Calculated properties

- yttrium fluorosulfide (YSF) (P6_3mc): RPA@r²SCAN E_form -3.3 eV per atom
- LaCrWO6 (P-31c): r²SCAN+U E_form -2.8 eV per atom
- tricopper arsenide (Cu3As) (P6_3/mmc): r2SCAN E_form 0.1 eV per atom [experiment: Cu3As (phase not stated): formation enthalpy -11.7 kJ/mol (298 K)]
- Tb4FeGa6Ge6 (Im-3m): r2SCAN E_form -0.5 eV per atom
- Sc6FeCo (I4/mmm): r2SCAN E_form 0.0 eV per atom
- Rb10Au4S (R-3m): r2SCAN E_form -0.4 eV per atom
- Ba4SbO6 (R-3c): PBEsol E_form -2.3 eV per atom
- La3S4 (I-43d): rVV10 E_form -2.3 eV per atom [experiment: formation enthalpy -401 kcal/mol (298 K)]
- C18H14N2O4Zn (C2/c): r²SCAN+rVV10 E_form -0.2 eV per atom
- Ir2Co5 (R-3m): r2SCAN (remark: doubtful: it includes the strain energy of another functional's geometry) E_form 0.1 eV per atom
- Cu6AlGe (P4/mmm): PBEsol E_form -0.1 eV per atom
- Mg3Al2S5Se (R3): r2SCAN E_form -1.4 eV per atom
- ZrNiAl (P-62m): r2SCAN E_form -0.7 eV per atom
- Cr4AlC3 (P63/mmc): r2SCAN E_form 0.0 eV per atom
- Au2Cu2TiS4 (I-42m): HSE06 E_form -0.5 eV per atom
- Tb5S7 (C2/m): r2SCAN E_form -2.4 eV per atom